{"formula": "rubidium lutetium cadmium telluride RbLuCdTe3", "sg": "Cmcm, orthorhombic", "xc": "r2SCAN+rVV10", "Rb-site Vzz [×10²¹ V/m²]": 0.66, "quadrupole asymmetry parameter for rubidium": 0.96, "absolute value of the nuclear quadrupole coupling constant of rubidium [MHz]": 2.13, "highest nuclear quadrupole resonance frequency of rubidium [MHz]": 1.22, "Lu-site Vzz [×10²¹ V/m²]": 10.5, "quadrupole asymmetry parameter for lutetium": 0.10}
{"formula": "C14H10Cu2N6O", "sg": "Pc, monoclinic", "xc": "r2SCAN+rVV10", "dNN(Cu–N) [Å]": 1.87}
{"formula": "AgAu2SiTe4", "sg": "I-42m", "xc": "r2SCAN+rVV10", "remark": "metallic, and in good metals electrons carry most of the heat", "K/μ": 4.93, "longitudinal speed of sound [km s⁻¹]": 3.19, "shear wave velocity [km s⁻¹]": 1.27, "average speed of sound [km s⁻¹]": 1.44, "Debye temperature TD [K]": 139, "minimum lattice thermal conductivity κ_min [W/m-K]": 0.34}
{"formula": "sodium uranium niobium oxide Na2UNbO6", "sg": "P4mm, tetragonal", "xc": "r2SCAN+U", "net spin moment [μB/atom]": 0.00}
{"formula": "Sc-Ni-Pt compound Sc6Ni2Pt", "sg": "Immm, orthorhombic", "xc": "DFT-r2SCAN", "volume-normalized absorption cross section of a small nanosphere in water (400–700 nm) [μm²/μm³]": 18, "volume-normalized absorption cross section of a small nanosphere in water (700–1350 nm) [μm²/μm³]": 5.1}
{"formula": "Ge2ON2", "sg": "Cmc2_1, orthorhombic", "case": "oxygen monovacancy", "xc": "r2SCAN with HSE06 band edges", "zero-phonon transition energy for electron capture by the q = +2 defect [eV]": 3.02, "lattice reorganization energy λ (e⁻ capture, initial q = +2) [eV]": 2.08, "mean phonon energy ħω for electron capture at q = +2 [meV]": 31, "Huang–Rhys factor S (lower bound, electron capture, q = +2)": 68.0, "classical CC-diagram barrier to nonradiative electron trapping by a defect of charge +2 [eV]": 0.11, "PL band maximum ħω_max for radiative capture of a CBM electron in charge state +2 [eV]": 0.94}
{"formula": "LaYFe2Si4", "sg": "Pm", "xc": "DFT-r2SCAN", "average Bader charge of La [e]": 1.41, "average Bader charge of Y [e]": 1.67, "average Bader charge of Fe [e]": -0.43, "average Bader charge of Si [e]": -0.56}
{"formula": "Y3CuSiS7", "sg": "P6_3, hexagonal", "case": "aluminum at the silicon position", "xc": "r2SCAN with HSE06 band edges", "remark": "further charges may be stable", "transition level ε(0/1-) measured from the VBM [eV]": 0.40, "transition level ε(0/1-) measured down from the CBM [eV]": 2.35}
{"formula": "(NH4)2OsBr6", "sg": "I4/mmm, tetragonal", "xc": "r2SCAN+rVV10", "energy above the convex hull [meV per atom]": 0.0, "cohesive energy of the solid [eV atom⁻¹]": 3.19, "crystallographic density Dx [g/cm³]": 4.33, "spin-orbit-corrected formation energy per atom [eV atom⁻¹]": -0.501}
{"formula": "antiperovskite Tb3InN", "xc": "DFT-r2SCAN", "average interband dielectric loss factor ε″ over the 800–2500 nm band": 4.5}
{"formula": "amorphous Si0.108C0.892:H (26 at.% H, 2.274 g/cc)", "xc": "r2SCAN+rVV10", "remark": "a learned potential made the glass", "isochoric specific heat capacity from harmonic phonons at 100 K [J g⁻¹ K⁻¹]": 0.172, "isochoric specific heat capacity from harmonic phonons at 150 K [J g⁻¹ K⁻¹]": 0.336, "isochoric specific heat capacity from harmonic phonons at 200 K [J g⁻¹ K⁻¹]": 0.507, "isochoric specific heat capacity from harmonic phonons at 250 K [J g⁻¹ K⁻¹]": 0.678, "isochoric specific heat capacity from harmonic phonons at room temperature [J g⁻¹ K⁻¹]": 0.841, "isochoric specific heat capacity from harmonic phonons at 400 K [J g⁻¹ K⁻¹]": 1.13}
{"formula": "B-type scandium oxide", "case": "magnesium at the scandium position, crystallographic site 4i, (x, y, z) = (0.47, 0, 0.18)", "xc": "r2SCAN with HSE06 band edges", "free-to-bound emission linewidth at room temperature (electron capture in charge state 0) [eV]": 0.72}
{"formula": "sodium lithium manganese oxide Na2Li2MnO4", "sg": "C2/m, monoclinic", "xc": "r2SCAN+U", "energy above the convex hull [meV per atom]": 40, "crystallographic density Dx [g/cm³]": 3.15}
{"formula": "Ge3As2P", "sg": "C2/m, monoclinic", "case": "conduction-band electrons", "xc": "r2SCAN + spin-orbit coupling", "remark": "The undoped crystal's own electrons and holes change the coefficient by 10 μV/K or more up to 10¹⁸ per cm³ at 600 K and up to 10¹⁹ at 900 K, and the second set's often at heavier doping and lower temperature too. Those values hang on the gap, and on giving electrons and holes the same relaxation time. r2SCAN usually makes a gap too narrow. HSE06 gives these bands a gap of 0.98 eV", "maximum power factor divided by relaxation time at room temperature [×10¹⁰ W/(m K² s)]": 17, "maximum power factor divided by relaxation time at 600 K [×10¹⁰ W/(m K² s)]": 50, "maximum power factor divided by relaxation time at 900 K [×10¹⁰ W/(m K² s)]": 93}
{"formula": "molybdenum tantalum tungsten nitride Mo2TaW2N5", "sg": "P3m1, trigonal", "xc": "MACE-MPA-0 (machine-learned potential)", "remark": "without LO-TO splitting", "highest-frequency Γ mode without LO–TO splitting [1/cm]": 556}
{"formula": "CaLaAsTe", "sg": "R3m, rhombohedral", "xc": "r2SCAN+rVV10", "effective hole mass parallel to the ab plane [m₀]": 0.78, "c-axis hole mass mh,c [m₀]": 0.64}
{"formula": "ordered BeZn2Se2S0.5Te0.5", "sg": "P1, triclinic", "xc": "DFT-PBEsol", "lowest zone-center optical phonon frequency (negative if imaginary) [1/cm]": 61.66, "mean clamped-ion dielectric constant": 7.032, "n∞ (orientational average)": 2.652}
{"formula": "Li2GdIO6", "sg": "R-3, rhombohedral", "xc": "DFT-r2SCAN", "mean combined spin moment of each Gd atom and the polarization it induces [μ_B]": 7}
{"formula": "sodium lithium tin oxide Na2Li2SnO4", "sg": "C2/m, monoclinic", "case": "+3% [100] uniaxial strain, lateral dimensions fixed", "xc": "r2SCAN+D3(BJ)", "mean clamped-ion dielectric constant": 2.942, "n∞ (orientational average)": 1.715}
{"formula": "ordered Sr0.5Ca0.5AgAs0.5P0.5", "sg": "P-3m1, trigonal", "case": "SL with (m, n) = (2, 2)", "xc": "DFT (LDA)", "E_form [eV atom⁻¹]": -0.85}
{"formula": "Ti-Cu-Zn-Al compound TiCu4ZnAl2", "sg": "I4_1/amd, tetragonal", "xc": "DFT-r2SCAN", "average Bader charge of Ti [e]": 1.32, "average Bader charge of Cu [e]": -1.04, "average Bader charge of Zn [e]": 0.24, "average Bader charge of Al [e]": 1.29}
{"formula": "ordered ZnS0.5Se0.25Te0.25", "sg": "P3m1, trigonal", "xc": "DFT-r2SCAN", "volume per atom [Å3/atom]": 22.5}
{"formula": "cesium thallium fluoride Cs3TlF4", "sg": "R3m, rhombohedral", "case": "ε_biax = +2% in the (0001) plane, all other strains zero", "xc": "TM", "strain-induced change in total energy [meV per atom]": 2.052, "average in-plane stress (tensile positive) [GPa]": 1.019}
{"formula": "CuAu-I Ga0.5Al0.5As (001)", "case": "top layer half a plane of Ga, then As", "xc": "DFT-r2SCAN", "theoretical band gap at the surface [eV]": 1.05}
{"formula": "scandium niobium boride ScNb2B4", "sg": "Immm, orthorhombic", "xc": "DFT (LDA)", "volume per atom [Å3/atom]": 10.4}
{"formula": "MgGeN2", "sg": "I-42d", "case": "at 300 K", "xc": "DFT-r2SCAN", "lattice thermal conductivity along the a axis [W/m-K]": 66, "κL,b [W/m-K]": 66, "lattice thermal conductivity κl in the c direction [W/m-K]": 71}
{"formula": "Mg3SnSe2Te2", "sg": "P4/mmm, tetragonal", "xc": "DFT-PBEsol", "E_form [eV atom⁻¹]": -0.79}
{"formula": "MgBeZn2Se4", "sg": "I-42m", "xc": "MACE-MPA-0 (machine-learned potential)", "volume per atom [Å3/atom]": 22.8}
{"formula": "francium copper chloride FrCuCl2", "sg": "Cmcm, orthorhombic", "xc": "r2SCAN+rVV10", "m*_DOS (electrons) [m₀]": 0.33, "CB effective density of states at room temperature [cm⁻³]": 4.7e+18, "energy offset of the second conduction band from the first [eV]": 0.71, "hole eff. mass [m₀]": 4.7, "valence-band density-of-states effective mass [m₀]": 7.8, "NV (300 K) [cm⁻³]": 5.5e+20}
{"formula": "lithium cadmium indium selenide LiCdInSe3", "sg": "Cm, monoclinic", "xc": "DFT-HSE06", "theoretical Eg^dir [eV]": 2.04, "bandgap calculated with spin–orbit coupling (SOC) [eV]": 1.94}
{"formula": "Rb4HgGa12Sb6P4", "sg": "I-43m, cubic", "case": "temperature: 900, bands: hse06, carriers: electrons, doping: 19", "xc": "AMSET without the carriers' screening of phonons (r2SCAN's bands fitted to HSE06's, with spin-orbit coupling)", "S (AMSET, ne = 10¹⁹ cm⁻³, T = 900 K) [μV K⁻¹]": -456, "(S²σ)_max (n-type, T = 900 K, AMSET) [μW/(cm K²)]": 64.5, "peak n-type thermoelectric power factor S²σ at 900 K along the most favorable axis, from AMSET [μW/(cm K²)]": 64.5, "AMSET n-type PF_best/PF_worst at 900 K and the optimal doping for the best axis": 1.0, "peak n-type ZT at 900 K with an assumed lattice thermal conductivity": 2.20}
{"formula": "YFeSbO6", "sg": "P312, trigonal", "xc": "r2SCAN+U", "Y-site Vzz [×10²¹ V/m²]": -4.09, "quadrupole asymmetry parameter for yttrium": 0.88, "Fe-site Vzz [×10²¹ V/m²]": -1.29, "quadrupole asymmetry parameter for iron": 0.90, "Sb-site Vzz [×10²¹ V/m²]": 7.63, "quadrupole asymmetry parameter for antimony": 0.07}